DFT results

formula; symmetry; case; method; quantum efficiency η at λ = 248 nm [%]
V2O5 (vanadium pentoxide); P4/n; wavelength: 248, thickness: 2000, diameter: 80, bias: 5, gap: HSE06, bands: semilocal; a photodiode's simulation (drift-diffusion, with HSE06's gap and AMSET on r²SCAN's bands); 100